DFT results

F-43m CdTe(110) on P-4m2 CdZnTe2(100) [zincblende (110)] by r2SCAN+rVV10 with HSE06 band edges (remark: not checked against measurements) -> E_v(CdTe) - E_v(CdZnTe2) -0.07 eV, E_c(CdTe) - E_c(CdZnTe2) -0.31 eV
InAs(110) deposited on TiPtGe(110) by r2SCAN+rVV10 with HSE06 band edges -> E_v(InAs) - E_v(TiPtGe) -0.443 eV, E_c(InAs) - E_c(TiPtGe) -1.66 eV
cubic C(110) deposited on ZnSe2(110) by r2SCAN+rVV10 with HSE06 band edges -> E_v(C) - E_v(ZnSe2) -1.13 eV, E_c(C) - E_c(ZnSe2) 2.52 eV
InN(10-10) deposited on ZnO(11-20) by r2SCAN+rVV10 with HSE06 band edges -> E_v(InN) - E_v(ZnO) 0.95 eV, E_c(InN) - E_c(ZnO) -0.89 eV [experiment: the interface of InN with ZnO: valence band offset = 0.82 eV (in size, (0001) face, photoemission), conduction band offset = 1.85 eV (in size, (0001) face, photoemission)]